Simulation summary

Formula & Symmetry & Method & Unit cell volume [Å³] & Number of formula units Z \\
\hline
Co$_8$Si$_3$Ge & Pm & MACE-MPA-0 (machine-learned potential) & 130.3 & 1 \\